Zr₂CaTeO₈ (Cmmm) | MS-B86bl | cell volume V: 315.9 Å³ | number of formula units Z: 2 | volume per atom: 13.16 Å³
Cu₂KGeSe₄ (I-42m) | r2SCAN+rVV10 | cell volume V: 367.5 Å³ | number of formula units Z: 2 | volume per atom: 22.97 Å³
Zn₄CdS₄Te (R3m) | Stillinger-Weber (force field) | volume of the conventional unit cell (hexagonal axes): 678.9 Å³ | number of formula units Z: 3
Sn₂AgLiTe₂F₂ (P-4m2) | PET-MAD-S 1.6 (machine-learned potential) | unit cell volume (Z = 1): 171.5 Å³
magnesium manganese fluoride MgMn₂F₆ (R-3) | r2SCAN | volume of the conventional unit cell (hexagonal axes): 403.1 Å³ | number of atoms in the cell: 27
C15 ZrV2 (Fd-3m) | WC | cell volume (24 atoms): 384.1 Å³
thallium lithium bismuth chloride TlLi₂BiCl₆ (R-3) | r2SCAN | unit cell volume (hexagonal axes): 870.7 Å³ | number of atoms in the cell: 30 | volume per atom: 29.02 Å³
thallium gold oxide TlAuO₂ (Cmcm) | r2SCAN | conventional cell volume (Z = 4): 305.8 Å³
L21 GaRu₂Nb | SevenNet-l3i5 (machine-learned potential) | unit cell volume: 239.9 Å³ | number of formula units Z: 4
Zr3C2N (Immm) | OFR2 | cell volume (12 atoms): 151.2 Å³
GaTa₄C₂P (P-6m2) | r2SCAN | unit cell volume: 110.9 Å³ | number of atoms in the cell: 8 | volume per atom: 13.87 Å³
Sr4Hf3IrO12 (P-1) | r2SCAN | unit-cell volume: 266.0 Å³ | number of formula units Z: 1